Simulation summary

crystal  symmetry  functional  result  lab value
Br1 F2 Tl1  #12  r2SCAN+rVV10  distance to the convex hull 58 meV/atom; cohesive energy per atom 2.91 eV/atom; crystal density 6.38 g/cm³; SOC-corrected formation energy -1.484 eV/atom  -
ordered Na0.375Li0.625Br  #166  r2SCAN  distance to the convex hull 17 meV/atom; cohesive energy per atom 3.11 eV/atom; crystal density 3.39 g/cm³  -
La2AuInSe5  Cmc21  r2SCAN+rVV10  distance to the convex hull 73 meV/atom; cohesive energy per atom 4.62 eV/atom; crystal density 6.98 g/cm³; SOC-corrected formation energy -1.454 eV/atom  -
Ag1 As1 Br6 Fr2  #225  r2SCAN+rVV10  distance to the convex hull 0.0 meV/atom; crystal density 5.66 g/cm³; SOC-corrected formation energy -1.138 eV/atom  -
Bi2 Ca1 Cd1 Cs2  #115  r2SCAN+rVV10  distance to the convex hull 0.0 meV/atom; cohesive energy per atom 2.42 eV/atom; crystal density 5.74 g/cm³; SOC-corrected formation energy -0.712 eV/atom  -
TiNb2O7  Cm  r2SCAN  distance to the convex hull 9 meV/atom; cohesive energy per atom 6.75 eV/atom; crystal density 4.29 g/cm³  TiNb2O7 (monoclinic, C2/m): density = 4.34 g/cm³
Ca1 F5 K1 Rb2  #123  r2SCAN  distance to the convex hull 36 meV/atom; cohesive energy per atom 4.30 eV/atom; crystal density 3.15 g/cm³  -
Cl6 Cu1 Rb2 Sc1  #225  r2SCAN+rVV10  distance to the convex hull 16 meV/atom; cohesive energy per atom 3.88 eV/atom; crystal density 3.31 g/cm³  -
Br1 Cl1 Cs4 F2  #10  r2SCAN+rVV10  distance to the convex hull 54 meV/atom; cohesive energy per atom 3.47 eV/atom; crystal density 4.19 g/cm³  -
Ca1 F6 Ni1 Rb2  #225  r2SCAN+U  distance to the convex hull 0.0 meV/atom; crystal density 4.15 g/cm³  -
CuPO3F·2H2O  #14  r2SCAN+U+rVV10  distance to the convex hull 0.0 meV/atom; crystal density 2.73 g/cm³  -
H4 N1 O8 V3  #11  r2SCAN+rVV10  distance to the convex hull 24 meV/atom; cohesive energy per atom 5.12 eV/atom; crystal density 3.08 g/cm³  density = 3.03 g/cm³ (powder)
La2 Mg1 O6 Zr1  #148  r2SCAN  distance to the convex hull 24 meV/atom; cohesive energy per atom 6.81 eV/atom; crystal density 6.16 g/cm³  -
O3 Sb1 Yb1  #148  r2SCAN  distance to the convex hull 186 meV/atom; cohesive energy per atom 4.93 eV/atom; crystal density 7.55 g/cm³; SOC-corrected formation energy -2.324 eV/atom  -
Cd4GeSe6  Cc  r2SCAN+rVV10  distance to the convex hull 1 meV/atom; cohesive energy per atom 2.94 eV/atom; crystal density 5.69 g/cm³  density = 5.57 g/cm³ (monoclinic, experimental density)
F8 Os1 Rb1  #129  r2SCAN  distance to the convex hull 0.0 meV/atom; cohesive energy per atom 3.68 eV/atom; crystal density 5.01 g/cm³; SOC-corrected formation energy -2.091 eV/atom  -
O6 Pt1 Rh1 Sr2  #12  r2SCAN  distance to the convex hull 51 meV/atom; cohesive energy per atom 4.91 eV/atom; crystal density 7.66 g/cm³; SOC-corrected formation energy -1.750 eV/atom  -
C5H5CuIN3O2  #14  r2SCAN+rVV10  distance to the convex hull 340 meV/atom; cohesive energy per atom 4.60 eV/atom; crystal density 2.71 g/cm³; SOC-corrected formation energy -0.132 eV/atom  -
Cs2 K4 O5 Zn2  #12  r2SCAN  distance to the convex hull 0.0 meV/atom; cohesive energy per atom 3.11 eV/atom; crystal density 3.85 g/cm³  -
Co3 Se12 Ta4  #2  r2SCAN+rVV10  distance to the convex hull 0.0 meV/atom; cohesive energy per atom 4.99 eV/atom; crystal density 7.64 g/cm³; SOC-corrected formation energy -0.734 eV/atom  -
Cl6 K2 Pu1  #2  r2SCAN+rVV10  distance to the convex hull 9 meV/atom; cohesive energy per atom 3.75 eV/atom; crystal density 3.38 g/cm³; SOC-corrected formation energy -2.271 eV/atom  -
In2 K2 O6 Pt1  #12  r2SCAN  distance to the convex hull 0.0 meV/atom; cohesive energy per atom 4.21 eV/atom; crystal density 5.98 g/cm³; SOC-corrected formation energy -1.565 eV/atom  -
Ca3 Cr2 O14 Si4  #15  r2SCAN+U  distance to the convex hull 57 meV/atom; crystal density 3.50 g/cm³  -
F6 Fr2 Ni1 Rb1  #139  r2SCAN+U  distance to the convex hull 0.0 meV/atom; crystal density 6.03 g/cm³; SOC-corrected formation energy -2.615 eV/atom  -